DFT results

r²SCAN with spin–orbit coupling gives Cs₂Se₃ [Cmc2₁] (remark: The undoped crystal's own electrons and holes change the coefficient by 10 μV/K or more up to 10¹⁹ per cm³ at 900 K, and the second set's often at heavier doping and lower temperature too. Those values, of which some even have their sign reversed, hang on the gap, and on giving electrons and holes the same relaxation time. r2SCAN usually makes a gap too narrow. HSE06 gives these bands a gap of 1.63 eV) an intrinsic a-axis thermopower at 600 K of -858 μV K⁻¹, an intrinsic a-axis thermopower at 900 K of -611 μV K⁻¹, a c-axis Seebeck coefficient α_c (undoped, T = 600 K) of -684 μV K⁻¹ and a c-axis Seebeck coefficient α_c (undoped, T = 900 K) of -524 μV K⁻¹.

r²SCAN with spin–orbit coupling gives SrAg₂S₂ [P3̄m1] a Seebeck coefficient α at 900 K without doping of -466 μV K⁻¹.

HSE06 with spin–orbit coupling gives ZnP₄ [P4₁2₁2] an intrinsic a-axis thermopower at 900 K of -139 μV K⁻¹ and a c-axis Seebeck coefficient α_c (undoped, T = 900 K) of 561 μV K⁻¹.

r²SCAN with spin–orbit coupling gives Ba₃SrN₂F₂ [Cm] (remark: The undoped crystal's own electrons and holes change the coefficient by 10 μV/K or more up to 10¹⁸ per cm³ at 900 K, and the second set's often at heavier doping and lower temperature too. Those values hang on the gap, and on giving electrons and holes the same relaxation time. r2SCAN usually makes a gap too narrow. HSE06 gives these bands a gap of 2.14 eV; The holes are so heavy that they may hop rather than move in bands, which the calculation assumes) a Seebeck coefficient α at 900 K without doping of -800 μV K⁻¹.

r²SCAN with spin–orbit coupling gives Cu2ZnSiTe2S2 [C2] (remark: The undoped crystal's own electrons and holes change the coefficient by 10 μV/K or more up to 10¹⁸ per cm³ at 900 K, and the second set's often at heavier doping and lower temperature too. Those values hang on the gap, and on giving electrons and holes the same relaxation time. r2SCAN usually makes a gap too narrow. HSE06 gives these bands a gap of 1.66 eV) a thermoelectric power of the undoped crystal along its lowest-resistivity direction at 600 K of -558 μV K⁻¹, a thermoelectric power of the undoped crystal along its lowest-resistivity direction at 900 K of -381 μV K⁻¹, an intrinsic S at T = 600 K along the principal axis with the second-largest σ of -582 μV K⁻¹, an intrinsic S at T = 900 K along the principal axis with the second-largest σ of -405 μV K⁻¹, a thermoelectric power of the undoped crystal along its least conducting principal axis at 600 K of -566 μV K⁻¹ and a thermoelectric power of the undoped crystal along its least conducting principal axis at 900 K of -374 μV K⁻¹.

r²SCAN with spin–orbit coupling gives C₇H₄N₃OTl [P1̄] (remark: The holes are so heavy that they may hop rather than move in bands, which the calculation assumes) a Seebeck coefficient α at 900 K without doping of -572 μV K⁻¹.

r²SCAN with spin–orbit coupling gives MgHg2Se2S [Cmc21] (remark: The undoped crystal's own electrons and holes change the coefficient by 10 μV/K or more up to 10¹⁸ per cm³ at 900 K, and the second set's often at heavier doping and lower temperature too. Those values hang on the gap, and on giving electrons and holes the same relaxation time. r2SCAN usually makes a gap too narrow. HSE06 gives these bands a gap of 1.21 eV) a Seebeck coefficient α at 600 K without doping of -527 μV K⁻¹ and a Seebeck coefficient α at 900 K without doping of -356 μV K⁻¹.

r²SCAN with spin–orbit coupling gives Ba₃Rh(CN)₃ [P6₃/m] (remark: The undoped crystal's own electrons and holes change the coefficient by 10 μV/K or more up to 10¹⁹ per cm³ at 600 K and up to 10²⁰ at 900 K, and the second set's often at heavier doping and lower temperature too. Those values, of which some even have their sign reversed, hang on the gap, and on giving electrons and holes the same relaxation time. r2SCAN usually makes a gap too narrow. HSE06 gives these bands a gap of 0.97 eV) an intrinsic a-axis thermopower at room temperature of -646 μV K⁻¹, an intrinsic a-axis thermopower at 600 K of -388 μV K⁻¹, an intrinsic a-axis thermopower at 900 K of -301 μV K⁻¹, a c-axis Seebeck coefficient α_c (undoped, T = 300 K) of 380 μV K⁻¹, a c-axis Seebeck coefficient α_c (undoped, T = 600 K) of 256 μV K⁻¹ and a c-axis Seebeck coefficient α_c (undoped, T = 900 K) of 193 μV K⁻¹.

r²SCAN with spin–orbit coupling predicts that hexagonal CrSi₂ (remark: The undoped crystal's own electrons and holes change the coefficient by 10 μV/K or more up to 10¹⁹ per cm³ at 600 K and up to 10²⁰ at 900 K, and the second set's often at heavier doping and lower temperature too. Those values hang on the gap, and on giving electrons and holes the same relaxation time. HSE06 gives these bands a gap of 1.37 eV) has an intrinsic a-axis thermopower at room temperature of -330 μV K⁻¹, an intrinsic a-axis thermopower at 600 K of -196 μV K⁻¹, an intrinsic a-axis thermopower at 900 K of -130 μV K⁻¹, a c-axis Seebeck coefficient α_c (undoped, T = 300 K) of 460 μV K⁻¹, a c-axis Seebeck coefficient α_c (undoped, T = 600 K) of 403 μV K⁻¹ and a c-axis Seebeck coefficient α_c (undoped, T = 900 K) of 365 μV K⁻¹.

HSE06 with spin–orbit coupling gives Ge₂S₃ [Pnma] a Seebeck coefficient α at 600 K without doping of -146 μV K⁻¹ and a Seebeck coefficient α at 900 K without doping of -129 μV K⁻¹.

r²SCAN with spin–orbit coupling gives Sr₅P₄ [Cmce] (remark: The undoped crystal's own electrons and holes change the coefficient by 10 μV/K or more up to 10¹⁸ per cm³ at 900 K, and the second set's often at heavier doping and lower temperature too. Those values hang on the gap, and on giving electrons and holes the same relaxation time. r2SCAN usually makes a gap too narrow. HSE06 gives these bands a gap of 1.49 eV) an intrinsic a-axis thermopower at 600 K of -130 μV K⁻¹, an intrinsic a-axis thermopower at 900 K of 134 μV K⁻¹, an intrinsic Seebeck coefficient along the b axis at 600 K of -62 μV K⁻¹, an intrinsic Seebeck coefficient along the b axis at 900 K of -101 μV K⁻¹, a c-axis Seebeck coefficient α_c (undoped, T = 600 K) of 162 μV K⁻¹ and a c-axis Seebeck coefficient α_c (undoped, T = 900 K) of 71 μV K⁻¹.

r²SCAN with spin–orbit coupling gives Th₃P₄ [I4̄3d] (remark: The undoped crystal's own electrons and holes change the coefficient by 10 μV/K or more up to 10¹⁹ per cm³ at 600 K and up to 10²⁰ at 900 K, and the second set's often at heavier doping and lower temperature too. Those values, of which some even have their sign reversed, hang on the gap, and on giving electrons and holes the same relaxation time. r2SCAN usually makes a gap too narrow. HSE06 gives these bands a gap of 0.55 eV) a Seebeck coefficient α at room temperature without doping of -170 μV K⁻¹, a Seebeck coefficient α at 600 K without doping of -105 μV K⁻¹ and a Seebeck coefficient α at 900 K without doping of -69 μV K⁻¹.

HSE06 with spin–orbit coupling predicts that PbS [Pnma] has a Seebeck coefficient α at 900 K without doping of -101 μV K⁻¹.

HSE06 with spin–orbit coupling gives ScAsS3 [Pnma] a Seebeck coefficient α at 900 K without doping of -565 μV K⁻¹.

HSE06 with spin–orbit coupling gives Ba₃As₂P [P6̄2m] a Seebeck coefficient α at 600 K without doping of -642 μV K⁻¹ and a Seebeck coefficient α at 900 K without doping of -506 μV K⁻¹.

HSE06 with spin–orbit coupling gives alpha-TiNI a c-axis Seebeck coefficient α_c (undoped, T = 300 K) of 940 μV K⁻¹, a c-axis Seebeck coefficient α_c (undoped, T = 600 K) of 563 μV K⁻¹ and a c-axis Seebeck coefficient α_c (undoped, T = 900 K) of 444 μV K⁻¹.

HSE06 with spin–orbit coupling gives K₂NiAs₂ [Cmcm] an intrinsic a-axis thermopower at 900 K of -889 μV K⁻¹, an intrinsic Seebeck coefficient along the b axis at 900 K of -446 μV K⁻¹ and a c-axis Seebeck coefficient α_c (undoped, T = 900 K) of 114 μV K⁻¹.

HSE06 with spin–orbit coupling predicts that Cs₂PtC₂ [P3̄m1] has an intrinsic a-axis thermopower at 900 K of -932 μV K⁻¹ and a c-axis Seebeck coefficient α_c (undoped, T = 900 K) of 132 μV K⁻¹.

r²SCAN with spin–orbit coupling predicts that La₂BiO₅ [P2₁/c] (remark: The undoped crystal's own electrons and holes change the coefficient by 10 μV/K or more up to 10²⁰ per cm³ at 300 K, up to 10²⁰ at 600 K and up to 10²¹ at 900 K, and the second set's often at heavier doping and lower temperature too. Those values, of which some even have their sign reversed, hang on the gap, and on giving electrons and holes the same relaxation time. r2SCAN usually makes a gap too narrow. HSE06 gives these bands a gap of 0.11 eV) has a Seebeck coefficient α at room temperature without doping of -8 μV K⁻¹, a Seebeck coefficient α at 600 K without doping of -4 μV K⁻¹ and a Seebeck coefficient α at 900 K without doping of -2 μV K⁻¹.

r²SCAN with spin–orbit coupling predicts that RhSnSbO₆ [P4₂nm] (remark: The undoped crystal's own electrons and holes change the coefficient by 10 μV/K or more up to 10¹⁸ per cm³ at 900 K, and the second set's often at heavier doping and lower temperature too. Those values hang on the gap, and on giving electrons and holes the same relaxation time. r2SCAN usually makes a gap too narrow. HSE06 gives these bands a gap of 2.65 eV; The holes are so heavy that they may hop rather than move in bands, which the calculation assumes) has a Seebeck coefficient α at 900 K without doping of -722 μV K⁻¹.

HSE06 with spin–orbit coupling gives Nb2O3 [C2/c] a Seebeck coefficient α at room temperature without doping of 1 μV K⁻¹, a Seebeck coefficient α at 600 K without doping of -2 μV K⁻¹ and a Seebeck coefficient α at 900 K without doping of -6 μV K⁻¹.

HSE06 with spin–orbit coupling predicts that LiBa₂Si₃ [Fddd] has a c-axis Seebeck coefficient α_c (undoped, T = 900 K) of 96 μV K⁻¹.

HSE06 with spin–orbit coupling gives Ag₂GeTe₃ [Cmc2₁] a c-axis Seebeck coefficient α_c (undoped, T = 300 K) of -395 μV K⁻¹, a c-axis Seebeck coefficient α_c (undoped, T = 600 K) of -140 μV K⁻¹ and a c-axis Seebeck coefficient α_c (undoped, T = 900 K) of 11 μV K⁻¹.

HSE06 with spin–orbit coupling predicts that Ag₂In₂TeSe₃ [C2] has a thermoelectric power of the undoped crystal along its lowest-resistivity direction at 600 K of -502 μV K⁻¹, a thermoelectric power of the undoped crystal along its lowest-resistivity direction at 900 K of -347 μV K⁻¹, an intrinsic S at T = 600 K along the principal axis with the second-largest σ of -554 μV K⁻¹, an intrinsic S at T = 900 K along the principal axis with the second-largest σ of -376 μV K⁻¹, a thermoelectric power of the undoped crystal along its least conducting principal axis at 600 K of -563 μV K⁻¹ and a thermoelectric power of the undoped crystal along its least conducting principal axis at 900 K of -380 μV K⁻¹.